{"formula": "HfTi2C2N", "sg": "I4mm", "case": "(110) surface, 8.8 Å film", "xc": "r2SCAN+SOC", "work function [eV]": 3.6}
{"formula": "Sm5Ir2", "sg": "C2/c", "case": "(001) surface, ending in half a plane of Sm over Sm and SmIr", "xc": "r2SCAN", "work function [eV]": 2.7}
{"formula": "Hf₂WSi₂", "sg": "#127", "case": "(101) face, 13.0 Å film", "xc": "HSE06", "work function [eV]": 3.8}
{"formula": "Zr₅In₂C₃", "sg": "#166", "case": "(0001) face, top layer In, then Zr and C", "xc": "r2SCAN", "work function [eV]": 4.3}
{"formula": "RuRhAlSi", "sg": "#216", "case": "(110) face, 10.4 Å film", "xc": "HSE06", "work function [eV]": 4.9}
{"formula": "Mg5In2", "sg": "Ibam", "case": "(010) surface, ending in Mg over Mg and In", "xc": "r2SCAN", "work function [eV]": 3.6}
{"formula": "YCoNiSi₂", "sg": "#119", "case": "(001) face, top layer Si, then CoNi", "xc": "r2SCAN", "work function [eV]": 4.7}
{"formula": "HgGeSe", "sg": "#11", "case": "(001) face, top layer half a layer of Hg, then GeSe", "xc": "r2SCAN+rVV10", "work function [eV]": 4.4}
{"formula": "Sc₂InSe₄", "sg": "#63", "case": "(023) face, top layer half a layer of Se, then Se and Se", "xc": "r2SCAN", "work function [eV]": 5.1}
{"formula": "ScAg₈", "sg": "#139", "case": "(110) face, 18.3 Å film", "xc": "BLYP", "work function [eV]": 3.7}
{"formula": "CuMnTe₄", "sg": "#10", "case": "(001) face, top layer Te, then Cu", "xc": "r2SCAN+rVV10", "work function [eV]": 5.2}
{"formula": "W₃B", "sg": "#63", "case": "(001) face, top layer W, then W", "xc": "r2SCAN", "work function [eV]": 4.4}
{"formula": "IrSnSe", "sg": "#14", "case": "(110) face, 8.6 Å film", "xc": "N12-SX", "work function [eV]": 5.1}
{"formula": "La4SnBi2", "sg": "I-42d", "case": "(101) surface, ending in La over Bi", "xc": "r2SCAN+rVV10", "work function [eV]": 3.1}
{"formula": "Y₃Pt₂AuZn₃", "case": "(101̄0)-cut slab, about 13 Å thick, with La for the outermost Y", "xc": "PBEsol", "work function [eV]": 2.8}
{"formula": "Ti₂TaW₂Mo₄", "sg": "#12", "case": "(001) face, 13.4 Å film", "xc": "HSE12s", "work function [eV]": 4.6}